Calculated properties

r²SCAN+rVV10 gives BaSr3Bi2O (Immm, orthorhombic) an average electron effective mass of 0.24 mₑ.